First-principles data

KSb$_3$S$_5$ [P2$_1$/c] by r2SCAN, of the electrons alone, at long wavelengths => birefringence 0.584, refraction index 2.798
Ga$_7$Te$_{10}$ [R32] by r2SCAN, of the electrons alone, at long wavelengths => birefringence 0.130, refraction index 2.928